Calculated properties

Task: estimate the DFT-LDA result for L11 AgSbTe2 (remark: doubtful: it includes the strain energy of another functional's geometry).
Answer: energy relative to the Cmmm phase -77.67 meV/atom